- tetragonal NaUPd<sub>6</sub> in P4/mmm: r²SCAN ΔE<sub>hull</sub> 13 meV per atom, cohesive energy (E<sub>coh</sub>) 4.31 eV per atom, total DOS at the Fermi energy 0.62 per eV per atom, unrenormalised electronic heat capacity coefficient 11.76 mJ/(mol K²), D<sub>calc</sub> 11.18 g/cm3, formation energy with SOC -0.427 eV per atom
- tetragonal Mg<sub>6</sub>PtGa in I4/mmm: r²SCAN ΔE<sub>hull</sub> 99 meV per atom, cohesive energy (E<sub>coh</sub>) 2.62 eV per atom, total DOS at the Fermi energy 0.30 per eV per atom, unrenormalised electronic heat capacity coefficient 5.60 mJ/(mol K²), D<sub>calc</sub> 4.42 g/cm3, formation energy with SOC -0.262 eV per atom
- rhombohedral Ag<sub>6</sub>TiF<sub>12</sub> in R-3: r²SCAN ΔE<sub>hull</sub> 7 meV per atom, cohesive energy (E<sub>coh</sub>) 3.60 eV per atom, total DOS at the Fermi energy 0.44 per eV per atom, unrenormalised electronic heat capacity coefficient 19.6 mJ/(mol K²), D<sub>calc</sub> 5.44 g/cm3
- Ag6Cu6Sb4TeSe12 in I-43m: r2SCAN+rVV10 ΔE<sub>hull</sub> 93 meV per atom, cohesive energy (E<sub>coh</sub>) 3.21 eV per atom, total DOS at the Fermi energy 0.82 per eV per atom, unrenormalised electronic heat capacity coefficient 56.3 mJ/(mol K²), D<sub>calc</sub> 5.94 g/cm3, formation energy with SOC -0.102 eV per atom
- tetragonal Hf<sub>4</sub>CoRh<sub>3</sub> in I4/mmm: r²SCAN ΔE<sub>hull</sub> 55 meV per atom, cohesive energy (E<sub>coh</sub>) 6.57 eV per atom, total DOS at the Fermi energy 0.72 per eV per atom, unrenormalised electronic heat capacity coefficient 13.60 mJ/(mol K²), D<sub>calc</sub> 13.23 g/cm3, formation energy with SOC -0.766 eV per atom
- monoclinic La<sub>4</sub>Ru<sub>3</sub> in C2/m: r²SCAN ΔE<sub>hull</sub> 40 meV per atom, cohesive energy (E<sub>coh</sub>) 5.18 eV per atom, total DOS at the Fermi energy 0.53 per eV per atom, unrenormalised electronic heat capacity coefficient 8.82 mJ/(mol K²), D<sub>calc</sub> 8.25 g/cm3
- tetragonal Sc<sub>2</sub>CuAu<sub>3</sub> in P4mm: r²SCAN ΔE<sub>hull</sub> 2 meV per atom, cohesive energy (E<sub>coh</sub>) 4.44 eV per atom, total DOS at the Fermi energy 0.32 per eV per atom, unrenormalised electronic heat capacity coefficient 4.50 mJ/(mol K²), D<sub>calc</sub> 11.76 g/cm3, formation energy with SOC -0.753 eV per atom
- Sc8OS3 in R-3m: r²SCAN ΔE<sub>hull</sub> 95 meV per atom, cohesive energy (E<sub>coh</sub>) 5.16 eV per atom, total DOS at the Fermi energy 0.65 per eV per atom, unrenormalised electronic heat capacity coefficient 18.4 mJ/(mol K²), D<sub>calc</sub> 3.36 g/cm3
- monoclinic Hf<sub>2</sub>VSe<sub>6</sub> in C2/m: r2SCAN+rVV10 ΔE<sub>hull</sub> 57 meV per atom, cohesive energy (E<sub>coh</sub>) 5.10 eV per atom, total DOS at the Fermi energy 0.36 per eV per atom, unrenormalised electronic heat capacity coefficient 7.74 mJ/(mol K²), D<sub>calc</sub> 6.69 g/cm3, formation energy with SOC -1.262 eV per atom
- MgIrCu in Imma: r²SCAN ΔE<sub>hull</sub> 43 meV per atom, cohesive energy (E<sub>coh</sub>) 4.47 eV per atom, total DOS at the Fermi energy 0.50 per eV per atom, unrenormalised electronic heat capacity coefficient 3.54 mJ/(mol K²), D<sub>calc</sub> 10.32 g/cm3, formation energy with SOC -0.231 eV per atom
- hexagonal Ca<sub>3</sub>Au<sub>2</sub>Pb<sub>3</sub> in P-62m: r²SCAN ΔE<sub>hull</sub> 3 meV per atom, cohesive energy (E<sub>coh</sub>) 3.36 eV per atom, total DOS at the Fermi energy 0.46 per eV per atom, unrenormalised electronic heat capacity coefficient 8.64 mJ/(mol K²), D<sub>calc</sub> 8.88 g/cm3, formation energy with SOC -0.678 eV per atom
- tetragonal Pd<sub>5</sub>Cu<sub>4</sub>Au<sub>4</sub> in I4/m: r²SCAN ΔE<sub>hull</sub> 38 meV per atom, cohesive energy (E<sub>coh</sub>) 3.93 eV per atom, total DOS at the Fermi energy 0.38 per eV per atom, unrenormalised electronic heat capacity coefficient 11.6 mJ/(mol K²), D<sub>calc</sub> 13.65 g/cm3, formation energy with SOC -0.102 eV per atom
- tetragonal ordered Hf<sub>0.5</sub>Zr<sub>0.5</sub>In in P4/mmm: r²SCAN ΔE<sub>hull</sub> 4 meV per atom, cohesive energy (E<sub>coh</sub>) 4.56 eV per atom, total DOS at the Fermi energy 0.57 per eV per atom, unrenormalised electronic heat capacity coefficient 2.66 mJ/(mol K²), D<sub>calc</sub> 9.58 g/cm3, formation energy with SOC -0.349 eV per atom
- tetragonal Cr<sub>2</sub>Pt<sub>9</sub>Au in P4/mmm: r²SCAN ΔE<sub>hull</sub> 20 meV per atom, cohesive energy (E<sub>coh</sub>) 5.34 eV per atom, total DOS at the Fermi energy 1.20 per eV per atom, unrenormalised electronic heat capacity coefficient 34.0 mJ/(mol K²), D<sub>calc</sub> 18.76 g/cm3, formation energy with SOC -0.205 eV per atom
- monoclinic Ag<sub>4</sub>SeF in P2<sub>1</sub>/m: r²SCAN ΔE<sub>hull</sub> 65 meV per atom, cohesive energy (E<sub>coh</sub>) 2.91 eV per atom, total DOS at the Fermi energy 0.25 per eV per atom, unrenormalised electronic heat capacity coefficient 3.54 mJ/(mol K²), D<sub>calc</sub> 7.69 g/cm3
- cubic La<sub>5</sub>Mg<sub>24</sub> in I-43m: r²SCAN ΔE<sub>hull</sub> 67 meV per atom, cohesive energy (E<sub>coh</sub>) 2.15 eV per atom, total DOS at the Fermi energy 0.73 per eV per atom, unrenormalised electronic heat capacity coefficient 49.9 mJ/(mol K²), D<sub>calc</sub> 2.80 g/cm3
- cubic YScAgGa in F-43m: r²SCAN ΔE<sub>hull</sub> 50 meV per atom, cohesive energy (E<sub>coh</sub>) 3.95 eV per atom, total DOS at the Fermi energy 0.58 per eV per atom, unrenormalised electronic heat capacity coefficient 5.44 mJ/(mol K²), D<sub>calc</sub> 6.03 g/cm3
- AcC2 in I4/mmm: r²SCAN ΔE<sub>hull</sub> 7 meV per atom, cohesive energy (E<sub>coh</sub>) 6.51 eV per atom, total DOS at the Fermi energy 0.32 per eV per atom, unrenormalised electronic heat capacity coefficient 2.28 mJ/(mol K²), D<sub>calc</sub> 7.30 g/cm3, formation energy with SOC -0.248 eV per atom
- tetragonal GdPaMn<sub>4</sub>Si<sub>4</sub> in P4/mmm: r²SCAN ΔE<sub>hull</sub> 0.0 meV per atom, cohesive energy (E<sub>coh</sub>) 4.77 eV per atom, total DOS at the Fermi energy 0.54 per eV per atom, unrenormalised electronic heat capacity coefficient 12.8 mJ/(mol K²), D<sub>calc</sub> 7.18 g/cm3, formation energy with SOC -0.584 eV per atom
- hexagonal Mn<sub>2</sub>Ru in P6<sub>3</sub>/mmc: r²SCAN ΔE<sub>hull</sub> 222 meV per atom, cohesive energy (E<sub>coh</sub>) 4.17 eV per atom, total DOS at the Fermi energy 0.79 per eV per atom, unrenormalised electronic heat capacity coefficient 5.58 mJ/(mol K²), D<sub>calc</sub> 9.11 g/cm3
- monoclinic Cs<sub>2</sub>AmS<sub>3</sub> in C2/m: r2SCAN+rVV10 ΔE<sub>hull</sub> 117 meV per atom, cohesive energy (E<sub>coh</sub>) 3.76 eV per atom, total DOS at the Fermi energy 0.38 per eV per atom, unrenormalised electronic heat capacity coefficient 5.40 mJ/(mol K²), D<sub>calc</sub> 5.17 g/cm3, formation energy with SOC -1.567 eV per atom
- orthorhombic YCu<sub>3</sub> in Pmmn: r²SCAN ΔE<sub>hull</sub> 49 meV per atom, cohesive energy (E<sub>coh</sub>) 4.12 eV per atom, total DOS at the Fermi energy 0.61 per eV per atom, unrenormalised electronic heat capacity coefficient 5.76 mJ/(mol K²), D<sub>calc</sub> 7.03 g/cm3
- TiVAl2 in P4/mmm: r²SCAN ΔE<sub>hull</sub> 28 meV per atom, cohesive energy (E<sub>coh</sub>) 4.51 eV per atom, total DOS at the Fermi energy 0.49 per eV per atom, unrenormalised electronic heat capacity coefficient 4.60 mJ/(mol K²), D<sub>calc</sub> 4.12 g/cm3
- tetragonal Sr<sub>5</sub>Pd<sub>2</sub>Ga in I4/mcm: r²SCAN ΔE<sub>hull</sub> 0.0 meV per atom, cohesive energy (E<sub>coh</sub>) 2.98 eV per atom, total DOS at the Fermi energy 0.33 per eV per atom, unrenormalised electronic heat capacity coefficient 6.24 mJ/(mol K²), D<sub>calc</sub> 4.60 g/cm3
- Zn2InGa3 in C2/m: r²SCAN ΔE<sub>hull</sub> 62 meV per atom, cohesive energy (E<sub>coh</sub>) 2.25 eV per atom, total DOS at the Fermi energy 0.29 per eV per atom, unrenormalised electronic heat capacity coefficient 4.08 mJ/(mol K²), D<sub>calc</sub> 6.41 g/cm3
- tetragonal MoZn in I4/mmm: r²SCAN ΔE<sub>hull</sub> 96 meV per atom, cohesive energy (E<sub>coh</sub>) 3.51 eV per atom, total DOS at the Fermi energy 0.33 per eV per atom, unrenormalised electronic heat capacity coefficient 1.56 mJ/(mol K²), D<sub>calc</sub> 9.03 g/cm3
- Bi4IrBr2 in C2/m: r2SCAN+rVV10 ΔE<sub>hull</sub> 56 meV per atom, cohesive energy (E<sub>coh</sub>) 3.26 eV per atom, total DOS at the Fermi energy 0.07 per eV per atom, unrenormalised electronic heat capacity coefficient 1.12 mJ/(mol K²), D<sub>calc</sub> 8.96 g/cm3, formation energy with SOC -0.252 eV per atom
- ScMnGa in P63/mmc: r²SCAN ΔE<sub>hull</sub> 39 meV per atom, cohesive energy (E<sub>coh</sub>) 3.82 eV per atom, total DOS at the Fermi energy 0.65 per eV per atom, unrenormalised electronic heat capacity coefficient 4.59 mJ/(mol K²), D<sub>calc</sub> 5.32 g/cm3
- tetragonal CaPd<sub>9</sub>Sn<sub>2</sub> in P4/mmm: r²SCAN ΔE<sub>hull</sub> 21 meV per atom, cohesive energy (E<sub>coh</sub>) 4.29 eV per atom, total DOS at the Fermi energy 0.46 per eV per atom, unrenormalised electronic heat capacity coefficient 13.1 mJ/(mol K²), D<sub>calc</sub> 10.43 g/cm3, formation energy with SOC -0.497 eV per atom
- cubic Cu<sub>3</sub>AsO<sub>4</sub> in P-43m: r²SCAN ΔE<sub>hull</sub> 161 meV per atom, cohesive energy (E<sub>coh</sub>) 3.96 eV per atom, total DOS at the Fermi energy 0.27 per eV per atom, unrenormalised electronic heat capacity coefficient 5.12 mJ/(mol K²), D<sub>calc</sub> 5.71 g/cm3
- LaCu2SiP in I4mm: r²SCAN ΔE<sub>hull</sub> 62 meV per atom, cohesive energy (E<sub>coh</sub>) 4.67 eV per atom, total DOS at the Fermi energy 0.20 per eV per atom, unrenormalised electronic heat capacity coefficient 2.35 mJ/(mol K²), D<sub>calc</sub> 6.45 g/cm3
- trigonal V<sub>2</sub>W<sub>6</sub>Mo in P-3m1: r²SCAN ΔE<sub>hull</sub> 22 meV per atom, cohesive energy (E<sub>coh</sub>) 7.04 eV per atom, total DOS at the Fermi energy 0.40 per eV per atom, unrenormalised electronic heat capacity coefficient 8.55 mJ/(mol K²), D<sub>calc</sub> 15.68 g/cm3, formation energy with SOC -0.057 eV per atom